lithium manganate(V) (Pmn2_1) by r2SCAN+U → theoretical energy gap of the non-polar reference 1.32 eV
Ag2GeS3 (Cmc2_1) by r²SCAN → theoretical energy gap of the non-polar reference 0.69 eV
SrCaMgAsP (Cmc21) by r2SCAN+rVV10 → theoretical energy gap of the non-polar reference 0.34 eV